{"compound": "SrMg2P2", "space_group": "P-3m1", "method": "DFT (PBEsol)", "unit-cell volume (5 atoms) [Å³]": 113.6, "volume per atom [Å³]": 22.73}